Sc₃Ni₂Al₄ (P-6, No. 174) | r²SCAN | volume-specific absorption cross-section σ_abs/V of a small sphere in H₂O (400–700 nm): 15 μm²/μm³ | volume-specific absorption cross-section σ_abs/V of a small sphere in H₂O (700–1350 nm): 4.2 μm²/μm³
glassy HfMgSiOx (Hf:Mg:Si = 72:21:7) | r²SCAN with HSE06's shift (remark: a learned potential made the glass) | theoretical Tauc band gap: 5.656 eV | real part of the refractive index at 633 nm: 1.992
Sc₃MnC₃ (Cmcm, No. 63) | r²SCAN | electric field gradient V_zz at Mn: -6.06 ×10²¹ V/m² | asymmetry parameter of the electric field gradient at Mn: 0.44 | modulus of the manganese nuclear quadrupole coupling e²Qq/h: 48.3 MHz | highest Mn NQR frequency: 14.0 MHz
calcium hydroxychloride (P6₃mc, No. 186), O monovacancy (VO) | DD-RSH-CAM (remark: further charges may be stable) | (+2/0) charge transition level above the VBM: 3.93 eV | (+2/0) charge transition level below the CBM: 5.00 eV | (0/-1) charge transition level above the VBM: 8.60 eV | (0/-1) charge transition level below the CBM: 0.34 eV
brannerite-type MgV2O6 (C2/m), at 600 K | r²SCAN | median phonon mean free path for heat conduction: 2.1 nm | median group velocity of heat-carrying phonons: 3.4 km s⁻¹ | median relaxation time τ of the heat carriers: 0.67 ps
Ca(OH)2 on ZrS2 | r²SCAN+rVV10 with HSE06 band edges | conduction band offset of Ca(OH)₂ with respect to ZrS₂: 3.90 eV
barium zinc fluoride (Cmc2₁, No. 36), F monovacancy (VF), site 4a at 0 0.47 0.36 | r²SCAN with HSE06 band edges | (+1/-1) charge transition level above the VBM: 5.19 eV | (+1/-1) charge transition level below the CBM: 1.94 eV
Sc₄WRu₅ (P4/mmm, No. 123), neutral antisite W on the Ru sublattice (WRu) (site 1 of 3), 40-atom cell, from the pure elements | r²SCAN | formation enthalpy: 3.18 eV
D019 Co₃Pt (P6₃/mmc, No. 194) | r²SCAN | per-axis rms displacement of Co atoms from equilibrium at 298 K: 0.065 Å | per-axis rms displacement of Pt atoms from equilibrium at 298 K: 0.060 Å
tetragonal trinickel phosphide | r²SCAN | volume-specific absorption cross-section σ_abs/V of a small sphere in H₂O (400–700 nm): 18 μm²/μm³ | volume-specific absorption cross-section σ_abs/V of a small sphere in H₂O (700–1350 nm): 5.4 μm²/μm³
Ca₁₀(PO₄)₆Se (P-3, No. 147) | r²SCAN | energy separation ΔE to the next valence band: 0.00 eV
platinum silicide (R-3m, No. 166) | r²SCAN | theoretical band gap with SOC: 0.00 eV [measured: PtSi (B31, Pnma): band gap 0 eV (a metal, no gap)]